DFT results

* NaVCl₄ in C2/c: r²SCAN+U+rVV10 n(V 3d) per atom summed over filled states 3.4, barycentre of the filled part of the V 3d band referenced to the valence band edge E_v -1.94 eV, n(Cl 3p) per atom summed over filled states 5.5, barycentre of the filled part of the Cl 3p band referenced to the valence band edge E_v -2.52 eV
* Li₂UPuN₄ in I4̄m2: DFT-r2SCAN formation energy relative to the convex hull 0.0 meV atom⁻¹, atomization energy per atom 5.21 eV/atom, volumetric mass density 8.68 g/cm³, ΔH_f (incl. SOC) -1.383 eV/atom
* defect chalcopyrite magnesium gallium selenide: r²SCAN and r²SCAN+rVV10 (remark: signs depend on the cell's orientation) electronic contribution to the electro-optic coefficient r41 -2.75 pm/V, electronic contribution to the electro-optic coefficient r63 -2.90 pm/V, electronic contribution to the electro-optic coefficient r13 0.62 pm/V, electronic contribution to the electro-optic coefficient r51 0.59 pm/V
* CuCrIrO6 in Cc: r²SCAN+U net spin moment 0.0 μB per atom
* glassy nickel-silicon-nitrogen (51 at.% Ni, 21 at.% Si and 28 at.% N): DFT-r2SCAN (remark: a learned potential made the glass; the alloy has partly unmixed; this method failed its lab check) κ_tot(300 K) 3.25 W/(m·K), charge-carrier thermal conductivity at room temperature 2.58 W/(m·K), phonon thermal conductivity at room temperature 0.67 W/(m·K)
* Rb₄SrMn₃F₁₂ in Im3̄m: r²SCAN+U shifted to the HSE06 gap photon energy hν at the 10 per micron onset of direct absorption 7.47 eV, absorption coefficient at 589 nm from direct transitions 0.00 per μm, η_max of an ideal 0.5 μm thick solar cell (direct transitions only) 0.0 %
* CuPt-ordered InGaAs₂: r²SCAN+rVV10 Ga quadrupolar coupling magnitude 4.93 MHz, highest NQR transition frequency for Ga 2.47 MHz
* 21R-silicon carbide, Ni replacing Si (NiSi), site 3a at 0 0 0.24, in the growth that favours it most: r²SCAN with HSE06 band edges ΔH_f (E_F = E_VBM + E_g/2) 4.05 eV
* TiTaRe₂ in P4/mmm: Meep, on r²SCAN WGP extinction ratio at λ = 365 nm 54.5 dB, optical transmittance of the wire grid at a wavelength of 365 nm 58 %
* K₂Nd(NO₃)₅·2H₂O in Fdd2: DFT-r2SCAN average K Bader charge 0.91 e, average Nd Bader charge 2.33 e, average N Bader charge 0.89 e, average H Bader charge 0.63 e, average O Bader charge -0.65 e
* RaNiO₃ in P6₃/mmc, temperature: 300: Boltzmann equation in the hybrid HSE06 orientationally averaged κ_ph at room temperature from the BTE with HSE06 force constants 16.99 W/(m·K), LTC in the most thermally resistive direction at room temperature from the phonon Boltzmann equation at the HSE06 level 1.83 W/(m·K), highest-to-lowest directional ratio of lattice thermal conductivity κ_l at room temperature obtained by solving the BTE with HSE06 25.86, avg. phonon linewidth/frequency (300 K, BTE, HSE06) 2.39 %, off-diagonal fraction κ_OD/κ_L at room temperature from phonon Boltzmann transport at the HSE06 level 1.77 %
* zinc orthostannate (Zn₂SnO₄) in Cmmm, Ni replacing Sn (NiSn): r²SCAN with HSE06 band edges (remark: further charges may be stable) charge-state transition level (0/-1) referenced to the VBM 1.31 eV, charge-state transition level (0/-1) under the CBM 1.17 eV, charge-state transition level (-1/-2) under the CBM 0.21 eV